First-principles data

Crystal  Symmetry  Method  Average volume per atom [Å3/atom]
Zr2Cd  I4/mmm  PET-OMAD-S (machine-learned potential)  21
RbTlZn2Bi2  #164  DFT-PBEsol  32